Simulation summary

| Crystal | Space group | System | Functional | Remark | Result |
|---|---|---|---|---|---|
| ordered Hg0.25Cd0.75Te | No. 215 | tellurium 3d5/2 core state | HSE | - | binding energy from the valence band top 568.91 eV |
| Ga3PSe2 | No. 160 | - | vdW-DF-cx | - | net magnetic moment 0.00 μB/atom |
| YCoRuSi2 | I-4m2 | - | r²SCAN | - | plasma frequency 4.69 eV; rms Fermi velocity 5.96 ×10⁵ m/s; resistivity times mean free path 13.6 ×10⁻¹⁶ Ω m²; lowest plasma frequency 4.00 eV; highest plasma frequency 5.83 eV; resistivity times mean free path along best axis 9.01 ×10⁻¹⁶ Ω m² |
| Sc4AsSeS2 | No. 10 | - | r²SCAN | - | resistivity times mean free path along worst axis 19.2 ×10⁻¹⁶ Ω m² |
| BaGa3SbO5 | P21 | - | r²SCAN | - | calculated band gap 0.00 eV |
| Mg2Co3As | No. 166 | - | GGA-PBEsol | - | lowest optical phonon at the zone centre (negative if imaginary) 131.9 cm⁻¹ |
| LaTe2S | Cmcm | - | r2SCAN+rVV10 | - | elastic constant (C44) 16.0 GPa; elastic constant (C55) 56.0 GPa; elastic constant (C66) 15.8 GPa |
| MoCu | R-3m | - | DFT-LDA | doubtful: it includes the strain energy of another functional's geometry | energy relative to the Pmma structure 115.6 meV/atom |
| ZrSn3SSe7 | No. 156 | - | optB88-vdW | - | lowest optical phonon at the zone centre (negative if imaginary) 15.18 cm⁻¹ |
| TiTa2B4 | No. 71 | W atom occupying a Ta lattice site, substitution level 1/10 | HSE | - | substitution energy 0.99 eV |
| LaCu2Au4 | No. 63 | - | r²SCAN | - | net magnetic moment 0.00 μB/atom |
| wurtzite CdSe | P63mc | +2.25% shear strain between [1-100] and [0001] | r²SCAN | - | energy relative to the unstrained cell 0.587 meV/atom; shear stress 0.289 GPa |